With r²SCAN, we obtain for orthorhombic Ac2Pd2Au (space group #65) a wavelength (dip in reflectance) of 460 nm and a reflectance (dip in reflectance) of 39 %.

Calculations on Fe50Co31B13C6 glass (at.%) with r²SCAN (remark: a learned potential made the glass) yield a harmonic heat capacity (100 K) of 0.232 J/(g K), a harmonic heat capacity (150 K) of 0.329 J/(g K), a harmonic heat capacity (200 K) of 0.387 J/(g K), a harmonic heat capacity (250 K) of 0.423 J/(g K), a harmonic heat capacity (300 K) of 0.447 J/(g K) and a harmonic heat capacity (400 K) of 0.474 J/(g K).

Calculations on monoclinic Cu4Fe2O5 (space group #5) with r²SCAN+U yield a largest atomic moment of 3.64 μB, a magnetisation of 0.00 T and a lead of parallel spins over the best other order of -284.9 meV per magnetic atom.

With HSE06, we obtain for rhombohedral ThFeH6 (space group #166) a theoretical band gap of 3.39 eV.

Calculations on cubic MgIn5O8 (space group #216) with GGA-PBEsol yield a density of states within about 0.4 eV of the Fermi level of 0.078 states/eV per atom.

With OFR2, we obtain for B19 TiAu (at 2.5 GPa) (remark: doubtful) a net moment of 0.48 μB per atom.

With G0W0+BSE, we obtain for triclinic AgGaCl3Br (space group #1) a binding energy of the lowest direct exciton of 1.142 eV, an energy of the lowest bright exciton of 5.002 eV and a refractive index at 589 nm with excitons of 1.748.

Calculations on orthorhombic Ce3HfO7 (space group #63) with r²SCAN+U yield a plasma frequency of 0.25 eV, a rms Fermi velocity of 0.15 ×10⁵ m/s, a resistivity times mean free path of 141 ×10⁻¹⁶ Ω m², a lowest plasma frequency of 0.15 eV, a highest plasma frequency of 0.30 eV and a resistivity times mean free path along best axis of 105 ×10⁻¹⁶ Ω m².